First-principles data

Within EAM (force field), AgAl₃ (Cmmm, No. 65) is found to have a unit cell volume (Z = 2) of 133.2 Å³ and a volume per atom of 16.65 Å³.
Heusler Pd₂TiAl (Fm3̄m, No. 225) was studied in r2SCAN, where its unit cell volume (Z = 4) equals 239.5 Å³.
Ag₂BeBr₄ (I4̄2m, No. 121) was studied in r2SCAN+rVV10, where its unit cell volume (Z = 2) equals 391.2 Å³ and its volume per atom equals 27.94 Å³.
CuAg₃Ge₂S₄Te₂ (P1, No. 1) was studied in SG4, where its unit cell volume (Z = 1) equals 277.1 Å³.
CaLa₃Pd₂Si₂ (P1, No. 1) was studied in SevenNet-l3i5 (machine-learned potential), where its unit cell volume equals 410.1 Å³, its number of formula units Z equals 2 and its volume per atom equals 25.63 Å³.
NbWSi4 (Cmmm) was studied in MACE-MPA-0 (machine-learned potential), where its unit cell volume equals 166.7 Å³, its number of formula units Z equals 2 and its volume per atom equals 13.89 Å³.
TaTiWMo (F4̄3m, No. 216) was studied in PBEsol, where its unit cell volume equals 255.1 Å³ and its number of atoms in the cell equals 16.
KBaFeO3 (Cmce) was studied in r2SCAN+U, where its unit cell volume equals 860.2 Å³, its number of atoms in the cell equals 48 and its volume per atom equals 17.92 Å³.
Within PBEsol, LaYAl₂ (P4/mmm, No. 123) is found to have a unit cell volume of 98.09 Å³ and a number of atoms in the cell of 4.
Within LAK, cubic STO is found to have a unit cell volume (Z = 1) of 61.23 Å³.
β-Sn3N4 (P63/m) was studied in LDA, where its unit cell volume (Z = 2) equals 222.2 Å³ and its volume per atom equals 15.87 Å³.
Within AM05, ordered ZnS₀.₅Se₀.₅ (P4̄m2, No. 115) is found to have a unit cell volume (4 atoms) of 83.48 Å³.
Within r2SCAN, La₂V₂Ge₃ (Cmcm, No. 63) is found to have a unit cell volume (28 atoms) of 608.2 Å³.
Within PBE, BaCaMn₂O₆ (P4/mmm, No. 123) (remark: not the ground state) is found to have a unit cell volume of 115.2 Å³ and a number of formula units Z of 1.
NaAgMoO4 (C2/m) was studied in r2SCAN, where its unit cell volume equals 415.0 Å³, its number of atoms in the cell equals 28 and its volume per atom equals 14.82 Å³.
rock salt sodium bromide (Fm3̄m, No. 225) was studied in PBEsol, where its unit cell volume equals 207.0 Å³ and its number of atoms in the cell equals 8.
Within PBEsol, AgInCuSn (Pm, No. 6) is found to have a unit cell volume (8 atoms) of 156.3 Å³.
Within r2SCAN+rVV10, InS (indium monosulfide) (P6₃/mmc, No. 194) is found to have a unit cell volume of 211.5 Å³ and a number of atoms in the cell of 8.
Within r2SCAN+rVV10, Li₂MoS₄ (I4̄2m, No. 121) is found to have a unit cell volume of 331.7 Å³, a number of atoms in the cell of 14 and a volume per atom of 23.69 Å³.
Within r2SCAN, inverse spinel NFO (Imma, No. 74) is found to have a unit cell volume of 286.2 Å³ and a number of formula units Z of 4.
Within PET-OMAD-S (machine-learned potential), Pb₃CdSeSTe₂ (P1, No. 1) is found to have a unit cell volume of 684.3 Å³ and a number of formula units Z of 3.
Ca₃Y₄Te₅Br₈ (C2/m, No. 12) was studied in r2SCAN+rVV10, where its unit cell volume (Z = 2) equals 1361 Å³ and its volume per atom equals 34.03 Å³.
Within CHGNet 0.3.0 (machine-learned potential), FeSbO₄ (iron(III) antimonate) (F222, No. 22) is found to have a unit cell volume of 312.5 Å³, a number of atoms in the cell of 24 and a volume per atom of 13.02 Å³.
Hg₃BeTe₂Cl₄ (P3m1, No. 156) was studied in r2SCAN+rVV10, where its unit cell volume equals 300.8 Å³ and its number of formula units Z equals 1.